IrScZn₂ [Pmmn, #59] by r2SCAN => rigidity modulus 38.0 GPa, Young's modulus of elasticity 104 GPa, lateral contraction ratio ν 0.37, theoretical density 10 g/cm3, bulk modulus −V(∂P/∂V) 135 GPa, universal anisotropy index (5G_V/GR + KV/KR − 6) 0.59
CaAl2C2 [P-3m1] by r2SCAN => theoretical VBM–CBM gap 1.1 eV
As₂Ge₂Te₅ [P3̄m1, #164] by HSE06 => theoretical smallest direct band-gap energy Eg,dir 0.60 eV, theoretical band gap in the presence of spin-orbit coupling 0.39 eV
Ba₃NpO₉Zr₂ [P3̄m1, #164] by r2SCAN shifted to the HSE06 gap => photon energy at which the direct absorption coefficient reaches 1 μm⁻¹ 3.50 eV, theoretical excess of the optical onset over the energy gap 0.14 eV, photon energy at which the direct absorption coefficient reaches 10 μm⁻¹ 6.14 eV, α at 589 nm (direct transitions only) 0.00 per μm, ideal solar cell efficiency for a 0.5 μm thick absorber with direct absorption only 1.4 %
W5VN6 [P3m1] by rVV10 (remark: doubtful: it includes the strain energy of another functional's geometry) => ΔHf -0.2 eV per atom
Br₅Ta [C2/m, #12] by r2SCAN+rVV10 => E_hull 0.0 meV per atom, cohesive energy per atom 3.67 eV per atom, theoretical density 5.22 g/cm3, formation energy per atom including spin-orbit coupling -1.047 eV per atom; vs experiment: Br5Ta (orthorhombic): density 4.989 g/cm³; Br5Ta (phase not stated): formation enthalpy -598.3 kJ/mol, or -1.033 eV/atom (single crystal, 298 K)
Ni5Zn2GaB2 [P4/mbm] by r2SCAN => interband part of Im ε(ω) at a photon energy of 0.5 eV 81, interband part of Im ε(ω) at a photon energy of 0.75 eV 58, interband part of Im ε(ω) at a photon energy of 1 eV 52, interband part of Im ε(ω) at a photon energy of 1.25 eV 29, interband part of Im ε(ω) at a photon energy of 1.5 eV 19, interband part of Im ε(ω) at a photon energy of 2 eV 13
Br₆Cl₂MnPb₃ [C2/m, #12] by r2SCAN+U+rVV10 => electron effective mass along [101] 0.37 m_0, b-axis electron effective mass 0.55 m_0, me* at 22° from c 1.4 m_0
Ba3(PO4)2 [R-3m], N on O's site, site 18h at 0.15 0.85 0.57 by r2SCAN with HSE06 band edges => PL FWHM (300 K, electron capture, initial charge 0) 0.74 eV
Ba2NBr [R-3m], electrons by r2SCAN + spin-orbit coupling (remark: The undoped crystal's own electrons and holes change the coefficient by 10 μV/K or more up to 10¹⁸ per cm³ at 900 K, and the second set's often at heavier doping and lower temperature too. Those values hang on the gap, and on giving electrons and holes the same relaxation time. r2SCAN usually makes a gap too narrow. HSE06 gives these bands a gap of 1.90 eV) => S at carrier concentration 1e+18 cm⁻³ and T = 300 K -532 μV/K, S at carrier concentration 1e+19 cm⁻³ and T = 300 K -335 μV/K, S at carrier concentration 1e+20 cm⁻³ and T = 300 K -153 μV/K, S at carrier concentration 1e+21 cm⁻³ and T = 300 K -42 μV/K
K3Mn2H2Cl5 [Immm] by r2SCAN+rVV10 (remark: or more) => effective hole mass mh* along the direction of largest mass 50 m_0
CrNbO₄ [Pbcn, #60] by r2SCAN+U => mean Bader atomic volume of chromium 7.5 Å³, mean Bader atomic volume of niobium 9.0 Å³, mean Bader atomic volume of oxygen 11.8 Å³